First-principles data

r²SCAN run on IrTaO₄ in I4₁md, tetragonal, 600 K finished: phonon thermal conductivity in the a direction inside one 100 nm grain = 4.7 W/(m K), κ_L along b in a single 100 nm grain = 4.7 W/(m K), grain-interior phonon thermal conductivity parallel to c at 100 nm grain size = 4.1 W/(m K)
r²SCAN run on zinc germanium nitride in I-42d, tetragonal, 600 K finished: phonon thermal conductivity in the a direction inside one 100 nm grain = 12 W/(m K), κ_L along b in a single 100 nm grain = 12 W/(m K), grain-interior phonon thermal conductivity parallel to c at 100 nm grain size = 13 W/(m K)